Simulation summary

monoclinic UK3Cl7 (space group Cm, no. 8) by r²SCAN+U -> U-site μ_spin magnitude (incl. SOC) 1.77 Bohr magnetons, net μ_spin (SOC) 1.89 μB per formula unit
FeAgSn4 (space group I4/mcm) by r²SCAN -> Fe-site μ_spin magnitude (incl. SOC) 2.54 Bohr magnetons
RbNa2PuF6 (space group R3) by r²SCAN -> Pu-site μ_spin magnitude (incl. SOC) 4.21 Bohr magnetons, net μ_spin (SOC) 4.86 μB per formula unit